{"compound": "rhombohedral Hg4Se2SnTe3", "space_group": "R3m, no. 160", "method": "PET-OMAD-S (machine-learned potential)", "E_form [eV atom⁻¹]": -0.1}